* MnFe [P6̄m2]: PBEsol+DMFT linear specific heat coefficient γ 8.028 mJ/(mol K²)
* La₂Ni₂SnSiAs₂ [P4mm], -1% biaxial strain in the (001) plane: PBEsol+DMFT linear specific heat coefficient γ 11.704 mJ/(mol K²)
* Mg₂NiIrGe₂ [Ibam]: r2SCAN E_hull 48 meV per atom, cohesion energy 4.22 eV atom⁻¹, N(EF) 0.47 per eV per atom, unenhanced Sommerfeld coefficient γ 6.72 mJ/(mol K²), theoretical density 7.52 g/cm³, ΔHf (incl. SOC) -0.393 eV atom⁻¹
* AgZn₈ [I4/mmm]: r2SCAN E_hull 45 meV per atom, cohesion energy 1.60 eV atom⁻¹, N(EF) 0.30 per eV per atom, unenhanced Sommerfeld coefficient γ 6.30 mJ/(mol K²), theoretical density 8.01 g/cm³